Computed values

With r2SCAN+rVV10, we obtain for a bilayer with CdPSe₃ on top of MoSe₂ a binding energy per unit area of 14.80 meV/Å^2, a d_interlayer of 3.537 angstrom and an interface dipole of -0.035 eV.

Calculations on a bilayer with PtTe₂ on top of PdS₂ with r2SCAN+rVV10 yield a binding energy per unit area of 15.9 meV/Å^2, a d_interlayer of 3.37 angstrom and an interface dipole of 0.00247 eV.

Calculations on a bilayer with PbFI on top of MoSTe with r2SCAN+rVV10 yield a binding energy per unit area of 12.99 meV/Å^2, a d_interlayer of 3.919 angstrom and an interface dipole of -0.028 eV.

Calculations on a bilayer with MgBr₂ on top of WTeSe with r2SCAN+rVV10 yield a binding energy per unit area of 12.2 meV/Å^2, a d_interlayer of 3.57 angstrom and an interface dipole of -0.0909 eV.

With r2SCAN+rVV10, we obtain for SnS2 on MoTe2 (remark: unreliable, as it has next to no gap) a binding energy per unit area of 14.6 meV/Å^2, a d_interlayer of 3.65 angstrom and an interface dipole of 0.0528 eV.

Calculations on a bilayer with BN on top of PtSeTe with r2SCAN+rVV10 yield a binding energy per unit area of 15.1 meV/Å^2, a d_interlayer of 3.63 angstrom and an interface dipole of -0.248 eV.

With r2SCAN+rVV10, we obtain for a bilayer with CdPSe₃ on top of PtTeSe a binding energy per unit area of 13.75 meV/Å^2, a d_interlayer of 3.442 angstrom and an interface dipole of -0.147 eV.